Computed values

[HSE06 hybrid DFT] cubic perovskite CsZnF3: density = 5.544 g/cm³, mean distance to the nearest neighbour = 2.298 Å, lattice constant a = 4.244 Å, mean distance from the Zn site to its 4 nearest neighbours = 2.122 Å
[r²SCAN+rVV10] amorphous Al0.65Si0.22B0.13OxNy (N/(N+O) = 0.05) (remark: a learned potential made the glass): density = 2.831 g/cm³, Young's modulus = 119.715 GPa, mean coordination of the cations = 4.203, mean bond length = 1.735 Å, formation energy = -2.935 eV/atom
[r2SCAN meta-GGA] TlLa2BiO7 (Imma): density = 7.95 g/cm³, energy above competing phases = -18 meV/atom, cohesive energy = 5.15 eV/atom
[r2SCAN meta-GGA] monoclinic Th3CoPd2 (P21/m, no. 11): density = 11.43 g/cm³, energy above competing phases = 10 meV/atom, cohesive energy = 5.66 eV/atom, states at Fermi level = 0.69 per eV per atom